{"formula": "Ti2Fe2Rh2InAl", "sg": "P-4m2", "xc": "DFT (r2SCAN)", "E_hull [meV per atom]": 101, "E_coh [eV per atom]": 4.98, "D(EF) [per eV per atom]": 0.35, "unenhanced Sommerfeld coefficient γ [mJ/(mol K²)]": 6.56, "crystallographic density Dx [g/cm3]": 7.97}
{"formula": "rhombohedral PdRh2Y4", "sg": "R-3m", "xc": "DFT (r2SCAN)", "E_hull [meV per atom]": 31, "E_coh [eV per atom]": 5.27, "D(EF) [per eV per atom]": 0.46, "unenhanced Sommerfeld coefficient γ [mJ/(mol K²)]": 7.63, "crystallographic density Dx [g/cm3]": 6.92}
{"formula": "monoclinic VTaTi2C4", "sg": "P2/m", "xc": "DFT (r2SCAN)", "E_hull [meV per atom]": 48, "E_coh [eV per atom]": 7.37, "D(EF) [per eV per atom]": 0.36, "unenhanced Sommerfeld coefficient γ [mJ/(mol K²)]": 6.72, "crystallographic density Dx [g/cm3]": 7.72, "SOC-corrected formation energy [eV per atom]": -0.815}
{"formula": "Pd3Pt2Cu4", "sg": "C2/m", "xc": "DFT (r2SCAN)", "E_hull [meV per atom]": 20, "E_coh [eV per atom]": 4.48, "D(EF) [per eV per atom]": 0.61, "unenhanced Sommerfeld coefficient γ [mJ/(mol K²)]": 12.87, "crystallographic density Dx [g/cm3]": 13.1, "SOC-corrected formation energy [eV per atom]": -0.115}
{"formula": "tetragonal In3Pd2Rh", "sg": "P4/mmm", "xc": "DFT (r2SCAN)", "E_hull [meV per atom]": 14, "E_coh [eV per atom]": 4.01, "D(EF) [per eV per atom]": 0.42, "unenhanced Sommerfeld coefficient γ [mJ/(mol K²)]": 5.88, "crystallographic density Dx [g/cm3]": 10.67}
{"formula": "Al2Ni2Co", "case": "(10-11) film, roughly 9 angstroms thick, using the ordered phase's crystallographic axes, outermost aluminum atoms replaced by silicon", "xc": "PBEsol+DMFT", "Sommerfeld constant [mJ/(mol K²)]": 19.930}
{"formula": "orthorhombic BiSn3In", "sg": "Pnma", "xc": "r2SCAN+rVV10", "E_hull [meV per atom]": 142, "E_coh [eV per atom]": 2.99, "D(EF) [per eV per atom]": 0.50, "unenhanced Sommerfeld coefficient γ [mJ/(mol K²)]": 5.85, "crystallographic density Dx [g/cm3]": 7.83, "SOC-corrected formation energy [eV per atom]": 0.127}
{"formula": "LaFeP", "sg": "P4/nmm", "xc": "r2SCAN+rVV10", "E_hull [meV per atom]": 318, "E_coh [eV per atom]": 5.13, "D(EF) [per eV per atom]": 0.23, "unenhanced Sommerfeld coefficient γ [mJ/(mol K²)]": 1.65, "crystallographic density Dx [g/cm3]": 6.12}
{"formula": "hexagonal Ir3Ru3MoTa", "sg": "P-6m2", "xc": "PBEsol+DMFT", "Sommerfeld constant [mJ/(mol K²)]": 14.480}
{"formula": "Nb2O5-Al2O3-TeO2 glass (22.2 mol% Nb2O5 and 4.4 mol% Al2O3, balance TeO2)", "xc": "r2SCAN+rVV10", "remark": "a learned potential made the glass", "vibrational entropy (300 K) [k_B per atom]": 2.61, "zero-point energy per atom [meV per atom]": 67.4}
{"formula": "rhombohedral Pt9LaCa2", "sg": "R-3m", "xc": "DFT (r2SCAN)", "E_hull [meV per atom]": 1, "E_coh [eV per atom]": 5.86, "D(EF) [per eV per atom]": 0.59, "unenhanced Sommerfeld coefficient γ [mJ/(mol K²)]": 16.7, "crystallographic density Dx [g/cm3]": 14.68, "SOC-corrected formation energy [eV per atom]": -0.899}
{"formula": "B1 scandium monosulfide (ScS)", "xc": "a learned potential, harmonic, on a structure that the potential relaxed and DFT didn't", "upper edge divided by lower edge of the lowest-frequency gap in the phonon spectrum computed with a machine-learning force field (1 without a gap)": 1.49, "zero-point vibrational energy (ZPVE) from a machine-learning interatomic potential [meV per atom]": 42.9, "S_vib (298 K, MLIP) [J/(mol K)]": 52.4}
{"formula": "rhombohedral ZnCo4Si3", "sg": "R3", "case": "under biaxial strain of -2.4% in the (0001) plane, other dimensions fixed", "xc": "PBEsol+DMFT", "Sommerfeld constant [mJ/(mol K²)]": 25.656}
{"formula": "cubic OsSr2H6", "sg": "Fm-3m", "xc": "DFT (r2SCAN)", "entropy of lattice vibrations at 50 K [J/(mol K)]": 15.3, "entropy of lattice vibrations at 100 K [J/(mol K)]": 47.7, "entropy of lattice vibrations at 200 K [J/(mol K)]": 97.2, "entropy of lattice vibrations at 298 K [J/(mol K)]": 136.8, "entropy of lattice vibrations at 600 K [J/(mol K)]": 233.1, "entropy of lattice vibrations at 1000 K [J/(mol K)]": 325.8}
{"formula": "Hf2TiN3", "sg": "Immm", "xc": "PBEsol+DMFT", "Sommerfeld constant [mJ/(mol K²)]": 6.246}
{"formula": "B2O3-doped SiO2 glass (8.1 mol% B2O3)", "xc": "r2SCAN+rVV10", "remark": "a learned potential made the glass", "vibrational entropy (300 K) [k_B per atom]": 1.67, "zero-point energy per atom [meV per atom]": 108}